{"formula": "C4H5F2NO2", "sg": "P21/c", "case": "1.5 GPa", "xc": "r2SCAN", "electron effective mass m* [mₑ]": 3.04}
{"formula": "Ba3ZnMo2O9", "sg": "C2", "xc": "r²SCAN+U", "stiffness matrix element C46 [GPa]": -15.3}
{"formula": "LuRe2", "sg": "P63/mmc", "xc": "r2SCAN", "DOS within ~0.4 eV of E_F [states/eV per atom]": 0.650}
{"formula": "Mg3ZnSe2Te2", "sg": "Amm2", "xc": "r2SCAN", "remark": "doubtful", "m_h* (harmonic average over directions) [mₑ]": 0.434}
{"formula": "AgRhS2", "sg": "R-3m", "xc": "r²SCAN+SOC", "remark": "The undoped crystal's own electrons and holes change the coefficient by 10 μV/K or more up to 10¹⁸ per cm³ at 600 K and up to 10¹⁹ at 900 K, and the second set's often at heavier doping and lower temperature too. Those values, of which some even have their sign reversed, hang on the gap, and on giving electrons and holes the same relaxation time. r2SCAN usually makes a gap too narrow. HSE06 gives these bands a gap of 1.64 eV", "undoped a-axis Seebeck coefficient at 600 K [μV/K]": -540, "undoped a-axis Seebeck coefficient at 900 K [μV/K]": -373, "intrinsic S_cc(600 K) [μV/K]": -503, "intrinsic S_cc(900 K) [μV/K]": -369}
{"formula": "LiZnAlAs2", "sg": "P-4m2", "case": "(100) slab", "xc": "r2SCAN", "γ_surf [J/m2]": 0.66}
{"formula": "AgAuO2", "sg": "Cmcm", "xc": "SevenNet-0 (machine-learned potential)", "lowest zone-center optical phonon frequency (negative if imaginary) [1/cm]": 19.63}
{"formula": "K2NiF4-type Sr2MnO4", "xc": "r2SCAN", "remark": "not the ground state", "lowest zone-center optical phonon frequency (negative if imaginary) [1/cm]": 131.8}